At the DFT-r2SCAN level, dilute substitutional B on the Si site in beta1-Ni₃Si shows a solution energy at the solubility limit of 1.63 eV and a ΔV of -3.1 Å³ per solute atom.
At the DD-RSH-CAM level, Rb2Al2Se3S in P1 shows a calculated E_gap of 4.77 eV.
According to DFT-HSE06, orthorhombic Hf₃TaSiGe in Aem2 has an electronic DOS in a window of about ±0.4 eV centered on the Fermi energy of 0.326 states/eV per atom.
At the DFT-r2SCAN level, Ti2Ni3CuAl2 in P3m1 shows a modulus of rigidity (G) of 77.2 GPa, a Young's modulus of 200 GPa, a Poisson's ratio (μ) of 0.30, a volumetric mass density of 6.10 g/cc, a bulk modulus of elasticity of 163 GPa and a Ranganathan–Ostoja-Starzewski anisotropy index of 0.33.
According to r2SCAN+U, tetragonal SnGeVO₆ in P4₂nm (at 300 kelvin) has a phonon frequency below which 50% of the heat is carried for a grain size of 100 nm of 123 1/cm and a phonon frequency below which 90% of the heat is carried for a grain size of 100 nm of 289 1/cm.
According to DFT-r2SCAN, orthorhombic ZrTiIr in Pnma has a Re ε_r at 633 nm wavelength of 4.7 and an imaginary part of the dielectric constant at a wavelength of 633 nm of 23.
According to DFT-PBEsol, monoclinic Cd₂Hg₄Se₅S in Cm has a transverse wave speed c_T in a polycrystalline solid of 1.412 km s⁻¹ and a Debye characteristic temperature from elastic data of 156.2 K.
At the DFT-r2SCAN level, triclinic Ti₈Ru₁₃Ge₇ in P1 shows a largest local moment of 1.08 Bohr magnetons, a net magnetization of 0.00 T, a magnitude of the spin polarisation of the Fermi-level density of states of 0.00 % and an energy gain of the FM state over the most stable alternative spin configuration of -5 meV per magnetic atom.
According to DFT-r2SCAN, rhombohedral Pt₂AlSn₄ in R3̄m has an interband part of Im ε(ω) at a photon energy of 0.5 eV of 36, an interband part of Im ε(ω) at a photon energy of 0.75 eV of 44, an interband part of Im ε(ω) at a photon energy of 1 eV of 59, an interband part of Im ε(ω) at a photon energy of 1.25 eV of 43, an interband part of Im ε(ω) at a photon energy of 1.5 eV of 30 and an interband part of Im ε(ω) at a photon energy of 2 eV of 32.
At the DFT-r2SCAN level, Ra2PbSbO6 in Fm-3m shows a shortest Sb–O bond length of 2.01 Å, a shortest Pb–O bond length of 2.30 Å and a shortest Ra–O bond length of 3.05 Å.
At the DFT-HSE06 level, tetragonal Ba₂Gd₂O₅ in P4mm shows a calculated smallest valence-to-conduction band separation at the same k-point of 3.90 eV.
According to DFT-r2SCAN, ZrNb3Mn8 in Cm has a calculated E_gap of 0.00 eV.
At the DFT-HSE06 level, monoclinic Ca₃HfZr₂N₆(100) surface in C2/m (film thickness 21.1 Å) shows a calculated E_gap of 1.44 eV.
At the r2SCAN+U level, orthorhombic TmVO₃(121) surface (top layer 2 O, then 2 O and O) (remark: 4f levels left out) shows an energy of occupied surface states above the valence band maximum of 0.15 eV and an average surface stress (f_xx + f_yy)/2 (positive in tension) of 1.4 N/m.
At the DFT-r2SCAN level, tetragonal GaNbO₄ in I4₁md shows a Nb quadrupolar coupling constant C_Q (absolute value) of 32.8 MHz and a highest ν_NQR(Nb) of 5.15 MHz.
According to r2SCAN+rVV10, monoclinic CrP₂S₇ in C2 (at 300 kelvin) (remark: metallic, and in good metals electrons carry most of the heat; the lattice part leaves out scattering by electrons, so may be too high) has a lattice thermal conductivity of 1.0 W/(m K), a lattice contribution to thermal conductivity in the isotopically pure limit of 1.0 W/(m K), a lattice contribution to the thermal conductivity with 100 nm grains of 0.89 W/(m K), a lattice contribution to the thermal diffusivity of 0.71 mm²/s, an isochoric volumetric heat capacity of 1.45 MJ/(m³ K) and a heat-capacity-weighted anharmonic linewidth (% of frequency) of 5.1.